Simulation summary

Crystal	Space group	Case	Functional	Remark	Result
β-GaS	#194	p-type transport	HSE06 + SOC	-	(PF/τ)_max (300 K) 7.7 ×10¹⁰ W/(m K² s); (PF/τ)_max (600 K) 17 ×10¹⁰ W/(m K² s)
As1 Be2 P3 Sn2	#5	electron carriers	r2SCAN + SOC	The undoped crystal's own electrons and holes change the coefficient by 10 μV/K or more up to 10¹⁸ per cm³ at 900 K, and the second set's often at heavier doping and lower temperature too. Those values hang on the gap, and on giving electrons and holes the same relaxation time. r2SCAN usually makes a gap too narrow. HSE06 gives these bands a gap of 1.44 eV	(PF/τ)_max (300 K, abs(S) ≥ 100 μV/K) 7.2 ×10¹⁰ W/(m K² s); (PF/τ)_max (600 K, abs(S) ≥ 100 μV/K) 24 ×10¹⁰ W/(m K² s)